compound	symmetry	case	method	result
α-GaO(OH)	Pnma, #62	-	DFT-r2SCAN	stiffness matrix element C11 261 GPa; stiffness matrix element C12 110 GPa; stiffness matrix element C13 81.2 GPa; stiffness matrix element C22 327 GPa; stiffness matrix element C23 57.8 GPa; stiffness matrix element C33 208 GPa
ZrCo4Ni	F-43m	-	DFT-r2SCAN	logarithmic volume derivative of the magnetic moment 0.88
Cu2HgGeTe2SSe	Cm	+1.2% uniaxial strain along [001]	PET-MAD-S 1.6 (machine-learned potential)	lowest q = 0 optical phonon frequency ν_opt (minus sign if imaginary) 30.74 1/cm
Ag₂GeS₂Te	Imm2, #44	shear strain of +1.5% between the [001] and [100] directions	SCAN	computed band-gap energy 0.3 eV